Computed values

- Cr4SnS8 (F-43m, no. 216): r2SCAN K/G 1.83, longitudinal sound velocity 5.25 km s⁻¹, speed of sound (transverse waves) 2.95 km s⁻¹, Debye velocity 3.28 km s⁻¹, Debye temperature 362 K, minimum lattice contribution to the thermal conductivity 0.85 W m⁻¹ K⁻¹
- NaScIn2F6 (R3m, no. 160): r2SCAN mean atoms-in-molecules (AIM) basin volume for Na 8.1 Å³, mean atoms-in-molecules (AIM) basin volume for Sc 8.2 Å³, mean atoms-in-molecules (AIM) basin volume for In 27.0 Å³, mean atoms-in-molecules (AIM) basin volume for F 15.1 Å³
- ZnAl2Se4 (P-42m): r2SCAN magnetic moment per atom 0.00 μB/atom
- MgZnTeSe (R3m): r2SCAN+rVV10 K/G 2.55, longitudinal sound velocity 4.14 km s⁻¹, speed of sound (transverse waves) 2.10 km s⁻¹, Debye velocity 2.35 km s⁻¹, Debye temperature 233 K, minimum lattice contribution to the thermal conductivity 0.51 W m⁻¹ K⁻¹
- Ba3PtS2 (001) surface (Immm, no. 71), top layer half a plane of BaPt, then BaS: r2SCAN+rVV10 displacement of surface barium atoms away from the middle of the slab -0.22 angstrom, displacement of surface platinum atoms away from the middle of the slab -0.13 angstrom
- LaZnPO (P4/nmm, no. 129), O on the P site (O_P), Δμ at the growth limit of lowest defect ΔH_f: r2SCAN with HSE06 band edges formation energy E_f of the defect with charge +1 for a Fermi level at the top of the valence band 1.02 eV, formation energy E_f of the defect with charge 0 for a Fermi level at the top of the valence band 2.40 eV, formation energy E_f of the defect with charge -1 for a Fermi level at the top of the valence band 3.27 eV
- magnesium acetylide (MgC2) (P4_2/mnm, no. 136): sX-LDA computed E_gap 3.40 eV
- RbTlUO4 (I4mm): r2SCAN shifted to the HSE06 gap direct absorption onset at α = 1 μm⁻¹ 4.20 eV, computed absorption onset relative to the band gap 0.47 eV, direct absorption onset at α = 10 μm⁻¹ 4.65 eV, 589 nm absorption coefficient due to k-conserving transitions 0.00 per μm, ideal solar cell efficiency for a 0.5 μm thick absorber with direct absorption only 0.0 %
- C12H8MnN2O4 (C2/c): r2SCAN+rVV10 K/G 3.20, longitudinal sound velocity 4.29 km s⁻¹, speed of sound (transverse waves) 2.01 km s⁻¹, Debye velocity 2.27 km s⁻¹, Debye temperature 317 K, minimum lattice contribution to the thermal conductivity 1.0 W m⁻¹ K⁻¹
- tungstenite (tungsten disulfide) (P6_3/mmc, no. 194), pair made of H at an interstitial site and H at an interstitial site (H_i–H_i): HSE06 (remark: shallow levels aren't counted) q (only stable state) 0 e
- InAl2P3 (Immm): HSE03 density of electronic states g(E) within roughly 0.2 eV on either side of the Fermi level 0.367 states/eV per atom
- In4S3 (Pnnm, no. 58): derived from AMSET without the carriers' screening of phonons (r2SCAN's bands fitted to HSE06's, with spin-orbit coupling), and from the phonons' Boltzmann equation (r2SCAN+rVV10) maximum p-type thermoelectric figure of merit at 600 K (κ_L scaled from 300 K) 0.51